Simulation summary

| Formula | Symmetry | Functional | Result |
|---|---|---|---|
| Cu₄Zn₃Ga | Im-3m, No. 229 | r2SCAN, for the best-conducting or the mean polarisation | energy of the lowest-lying plasmon mode for the most conducting or the mean polarization 14.13 eV |
| Mg₃Ge | Fm-3m, No. 225 | r²SCAN | α_sol (flat surface) 20 %; −ε1/ε2 at 250 nm 4.00; reflectance at 250 nm 85 %; visible light transmission (VLT) at 10 nm film thickness 15 % |